DFT results

half-Heusler TiRhSb by r2SCAN → ∂Eg/∂p 4.1 meV/GPa, calculated band gap volume deformation potential -0.64 eV, calculated direct-gap volume deformation potential aV -2.11 eV, hydrostatic bulk modulus 155 GPa